With r2SCAN with HSE06 band edges, we obtain for N vacancy in Mg2AsN3 in Cmc21 (site 8b at 0.15 0.19 0.41, in equilibrium with the phases into which the crystal would decompose) (remark: further charges may be stable) a formation energy for EF in the middle of the band gap of 1.32 eV.
With HSE06 hybrid DFT, we obtain for MgSn2O5 in No. 63 a calculated E_gap of 3.60 eV.
Calculations on BaCuBiTe3 in No. 11 with DFT (PBEsol) yield a bulk elastic modulus of 33 GPa.
Calculations on the hexagonal Zr(0001)/α-Li2O(111) interface with r2SCAN+rVV10 yield a d_min (film–substrate) of 2.74 angstrom and an interface dipole barrier of 3.74 eV.
Calculations on La replacing Sr in Sr2CoTaO6 in No. 225 with HSE06 hybrid DFT (remark: further charges may be stable) yield an E(1+/0) - E_VBM of 2.99 eV and an E_CBM - E(1+/0) of 0.99 eV.
Calculations on Hf2FeB2 in Cmmm with r2SCAN meta-GGA yield an ωp of 4.04 eV, a r.m.s. Fermi speed of 4.31 ×10⁵ m/s, a ρ·λ of 13.9 ×10⁻¹⁶ Ω m², a lowest Drude plasma frequency of 2.63 eV, a maximum plasma energy ħω_p of 4.70 eV and a figure of merit ρλ along the optimal transport axis of 10.2 ×10⁻¹⁶ Ω m².
Calculations on a neutral Ru vacancy in K2RuF2Cl4 in C2/m (36-atom cell) with PBEsol+DMFT yield a largest long-lived d-shell local moment in the paramagnetic state of 2.636 Bohr magnetons and a max. instantaneous d moment of 2.901 Bohr magnetons.
Calculations on URuS3 in Pnma with r2SCAN meta-GGA yield an energy separation to the next valence band of the same spin of 0.05 eV.